Simulation summary

With r²SCAN, we obtain for Gd2CoGe2 (#12) a rigidity modulus of 59.6 GPa, an elastic modulus of 145 GPa, a Poisson ratio (ν) of 0.21, a mass per unit volume of 8.44 g cm⁻³, a bulk modulus −V(∂P/∂V) of 83.8 GPa and a universal anisotropy of 0.20.
Calculations on the point defect H_i (q = 0) in GeCr2VSe6 (#146) (relative to the pure elements, supercell of 40 atoms) with PBEsol yield an E_f of 0.5 eV.
Calculations on Ag3Ga2Al4 (#2) with r²SCAN yield an energy width ΔE of the hyperbolic window of 0.00 eV and an interband ε2 averaged over 800–2500 nm of 70.
With r²SCAN, we obtain for Y8NiAu2 (#12) a d ln M/d ln V of -0.01 and a bulk modulus −V(∂P/∂V) of 55.7 GPa.